First-principles data

When cubic double perovskite Sr2MnWO6 [Fm-3m] is calculated with DFT (LDA) (remark: other calculations of this phase find no net moment), the magnetic moment per formula unit is 1.0 μB.

We ran DFT-r2SCAN on TiFe2Sb [Fm-3m, #225] and found that its magnetic moment per formula unit is 0.00 μB.

When CrWB4 [P6/mmm] is calculated with MS-PBEl (remark: other calculations of this phase find no net moment), the magnetic moment per formula unit is 2.24 μB.

When Co3W [P-6m2, #187] is calculated with DFT-r2SCAN (remark: other calculations of this phase find no net moment), the magnetic moment per formula unit is 4.84 μB.

When GeTa2O6 [C2/c] is calculated with DFT-HSE06, the magnetic moment per formula unit is 0.00 μB.

We ran DFT-r2SCAN on EuGdP2O8 [I-4m2, #119] and found that its magnetic moment per formula unit is 13.00 μB.

We ran DFT-PBE on La2NiHfO6 [P4/mmm] (remark: doubtful; another spin order may be lower) and found that its magnetic moment per formula unit is 0.68 μB.

When Fe2LiCs2S4 [C2, #5] is calculated with DFT-r2SCAN, the magnetic moment per formula unit is 0.00 μB.

When NiPd [P3m1, #156] is calculated with HISS (remark: doubtful: the run may have ended in a false, metastable or unconverged electronic or spin state; another spin order may be lower), the magnetic moment per formula unit is 1.26 μB.

When YBeB2 [P63/mmc] is calculated with DFT-r2SCAN, the magnetic moment per formula unit is 0.00 μB.

When Pt3Co2O8 [P4_332, #212] is calculated with r2SCAN+U, the magnetic moment per formula unit is 0.00 μB.

When CoCd2As2O8 [P-1, #2] is calculated with DFT-HSE06 (remark: another spin order may be lower), the magnetic moment per formula unit is 3.00 μB.